{"formula": "Pd5TeSe8", "sg": "Cm", "xc": "r2SCAN", "PDOS(EF) of palladium 4d orbitals per eV per atom of Pd": 0.39, "PDOS(EF) of tellurium 5s orbitals per eV per atom of Te": 0.008, "PDOS(EF) of tellurium 5p orbitals per eV per atom of Te": 0.46, "PDOS(EF) of selenium 4p orbitals per eV per atom of Se": 0.47}
{"formula": "PdCrO2", "sg": "R-3m", "xc": "r2SCAN+U", "d ln μ/d ln V of the magnetic moment μ": 0.28, "bulk modulus under hydrostatic loading [GPa]": 177}
{"formula": "ThHf2S6", "sg": "P-31m, no. 162", "xc": "r2SCAN+rVV10", "modulus of rigidity (G) [GPa]": 20, "E-modulus [GPa]": 51}
{"formula": "2H delafossite YCuO2", "xc": "r2SCAN+U", "average volume per atom [Å³/atom]": 15}
{"formula": "Ta3RuRh2", "sg": "Imma, no. 74", "xc": "r2SCAN", "optical absorption per unit volume of a small spherical particle in water between 400 and 700 nm [μm²/μm³]": 9.7, "optical absorption per unit volume of a small spherical particle in water between 700 and 1350 nm [μm²/μm³]": 6.1}
{"formula": "chalcopyrite ZnSiP2", "sg": "I-42d", "case": "As on Si's site", "xc": "r2SCAN with HSE06 band edges", "E_ZPL (hole capture, initial charge 0) [eV]": 1.45, "reorganization energy for hole capture by the q = 0 defect [eV]": 0.18, "average phonon energy for hole capture in charge state 0 [meV]": 40, "lower bound on the Huang–Rhys factor S for hole capture in charge state 0": 4.6, "classical barrier ΔEb for non-radiative hole capture in the 0 charge state [eV]": 2.20, "luminescence band maximum for radiative capture of a hole by the defect with charge 0 [eV]": 1.27}
{"formula": "NaBaTiNbO6", "sg": "F-43m, no. 216", "xc": "r2SCAN", "NN Ti–O separation [Å]": 1.98, "NN Nb–O separation [Å]": 1.99, "NN Ba–O separation [Å]": 2.81, "NN Na–O separation [Å]": 2.81}
{"formula": "BeMgSi2As4", "sg": "I-42m", "xc": "r2SCAN", "wavenumber of the lowest-lying optical phonon at the Brillouin zone centre (negative if imaginary) [cm-1]": 99.28}
{"formula": "CaNi2Si2", "sg": "I4/mmm, no. 139", "xc": "r2SCAN", "electron-phonon coupling strength": 0.34, "relative contribution of the three lowest phonon branches to λ [%]": 43, "SC transition temperature (Tc) [K]": 0.00, "Tc^aniso [K]": 0.00, "γ (with electron-phonon mass enhancement) [mJ/(K² mol of formula units)]": 8.5, "electronic density of states N(EF) for both spin directions [per eV per atom]": 0.54}
{"formula": "vanadium(110) coating on matlockite-structured lanthanum oxychloride (001)", "xc": "r2SCAN+rVV10", "remark": "this method failed a lab check: a work of adhesion's change between two substrates", "interfacial cleavage energy [J m-2]": 0.94, "work of adhesion (capped at twice the metal surface energy) [J m-2]": 0.94, "Young's contact angle [°]": 133}
{"formula": "Ag2Al", "sg": "P21/m, no. 11", "xc": "PET-OMAD-S (machine-learned potential)", "average volume per atom [Å³/atom]": 16}
{"formula": "lanthanum sulfate", "sg": "C2/c, no. 15", "xc": "r2SCAN", "B0 [GPa]": 54}
{"formula": "cubic elpasolite Cs2KMnF6", "xc": "optB86b-vdW", "formation enthalpy [eV/atom]": -2.9}
{"formula": "BaSrCaMgSi2O8", "sg": "P3m1, no. 156", "xc": "r2SCAN", "energy above hull (E_hull) [meV/atom]": 14, "cohesive energy of the solid [eV/atom]": 6.09, "density [g/cm³]": 4.40}
{"formula": "Co11Pt4Ge", "sg": "I4/mmm, no. 139", "case": "double counting: fixed, bands: r2scan, kelvin: 600", "xc": "r2SCAN+DMFT at 600 K with a fixed double counting, paramagnetic", "Eg (DMFT, paramagnetic) [eV]": 0.0, "largest long-lived local moment along one axis in paramagnetic DMFT [Bohr magnetons]": 0.96, "maximum DMFT instantaneous local moment √⟨m_z²⟩ [Bohr magnetons]": 1.65}
{"formula": "rock-salt rubidium fluoride", "sg": "Fm-3m, no. 225", "xc": "r2SCAN0", "unit-cell edge length a [Å]": 5.613, "experiment": "a = 5.64 Å (cF8)"}
{"formula": "CaVMnP2", "sg": "I-4m2", "xc": "PBEsol+DMFT", "maximum PM-phase persistent d-shell moment [Bohr magnetons]": 1.680, "maximum instantaneous local moment of a d shell [Bohr magnetons]": 2.465, "QP mass enhancement": 2.745}
{"formula": "WPt6In", "sg": "P4/mmm, no. 123", "xc": "r2SCAN", "ε2^inter(0.5 eV)": 39, "ε2^inter(0.75 eV)": 38, "ε2^inter(1 eV)": 36, "ε2^inter(1.25 eV)": 32, "ε2^inter(1.5 eV)": 36, "ε2^inter(2 eV)": 39}
{"formula": "Ag2Al2TeS3", "sg": "C2, no. 5", "case": "F_{S}, site 4c at 0.25 0.29 0.7, in the growth that favours it most", "xc": "r2SCAN with HSE06 band edges", "defect formation energy ΔHD,q (q = +1, EF = EV) [eV]": 0.00, "defect formation energy ΔHD,q (q = -1, EF = EV) [eV]": 3.88}
{"formula": "ScSeI", "sg": "Pmmn, no. 59", "xc": "r2SCAN+rVV10", "hole density-of-states effective mass [m_0]": 0.59, "300 K effective density of valence-band states NV [per cm³]": 1.1e+19, "splitting of the top two valence bands [eV]": 0.11}
{"formula": "Ca2Pd3ZnAs4", "sg": "P-4m2, no. 115", "xc": "r2SCAN", "reflectance at 450 nm [%]": 34, "reflectance at 550 nm [%]": 35, "reflectance at 633 nm [%]": 43, "reflectance at 650 nm [%]": 48}
{"formula": "n = 2 Ruddlesden–Popper Ba3Hf2S7", "xc": "r2SCAN+rVV10", "pressure coefficient of the band gap dE_g/dP [meV/GPa]": -28.0, "calculated band-gap deformation potential dE_g/d ln V [eV]": 1.94, "calculated volume deformation potential of the minimum direct band gap [eV]": 2.69, "bulk modulus under hydrostatic loading [GPa]": 69.4}
{"formula": "SnSe3", "sg": "P21/m", "case": "holes", "xc": "HSE06 + spin-orbit coupling", "Seebeck coefficient α for a doping density of 1e+18/cm³ at 900 K [uV/K]": 21, "Seebeck coefficient α for a doping density of 1e+19/cm³ at 900 K [uV/K]": 22, "Seebeck coefficient α for a doping density of 1e+20/cm³ at 900 K [uV/K]": 28, "Seebeck coefficient α for a doping density of 1e+21/cm³ at 900 K [uV/K]": 37}
{"formula": "Zr6CI14", "sg": "Cmce, no. 64", "xc": "HSE06", "calculated band gap [eV]": 1.3}